- Pb2ZrTiO6 [I4mm]: r²SCAN volume of the unit cell 269.9 Å³, number of atoms in the cell 20
- RbY2CsS4 [P-6m2]: BEEF-vdW conventional cell volume 230.8 Å³, number of formula units Z 1
- cubic RbLiS [F-43m, #216]: r²SCAN unit cell volume (Z = 4) 359.7 Å³
- monoclinic RhMnS4 [P21/c, #14]: PET-OMat-S (machine-learned potential) conventional cell volume (Z = 2) 171.9 Å³
- orthorhombic HgZn3S4 [Amm2, #38]: WC unit cell volume 328.2 Å³, number of formula units Z 2
- trigonal Sr6Ni5O15 [P321, #150]: r²SCAN+U unit cell volume (78 atoms) 963.3 Å³, volume per atom 12.35 Å³
- tetragonal Ti8N5 [P-4m2, #115]: r²SCAN unit-cell volume 150.0 Å³, number of atoms in the cell 13, volume per atom 11.54 Å³
- orthorhombic GaAl5AsP5 [Pmm2, #25]: PET-OMAD-S (machine-learned potential) unit cell volume (12 atoms) 249.4 Å³